Computed values

r2SCAN+D4 gives LiHgBi (Pnma) a magnetic moment per formula unit of 0.00 μB.
WC predicts that CrIr2Te4 (C2/m) (remark: another spin order may be lower) has a magnetic moment per formula unit of 3.84 μB.
r2SCAN+rVV10 predicts that Sr4TmO(BO3)3 (Cm) (remark: 4f moments left out) has a magnetic moment per formula unit of 0.00 μB.
r2SCAN predicts that InAlS3 (R3c) has a magnetic moment per formula unit of 0.00 μB.
PBE predicts that TiAlO3 (R3c) (remark: another spin order may be lower) has a magnetic moment per formula unit of 1.0 μB.
r2SCAN+U+rVV10 gives FeBr2 (Pnnm) a magnetic moment per formula unit of 0.00 μB.
r2SCAN+D4 predicts that (N2H4)(Se6Br4) (P-1) has a magnetic moment per formula unit of 0.00 μB.
r2SCAN+rVV10 predicts that Ir2Se2BrCl (Pmm2) has a magnetic moment per formula unit of 0.00 μB.
BEEF-vdW gives RuCo4Ga3 (P4/mmm) (remark: another spin order may be lower) a magnetic moment per formula unit of 1.40 μB.
r2SCAN+U predicts that ZnCoFe4O8 (F-43m) has a magnetic moment per formula unit of 17.00 μB.
PBEsol gives CrTiN2 (Cm) a magnetic moment per formula unit of 0.00 μB.
WC gives PdCo2Ni (P4/mmm) (remark: doubtful) a magnetic moment per formula unit of 4.59 μB.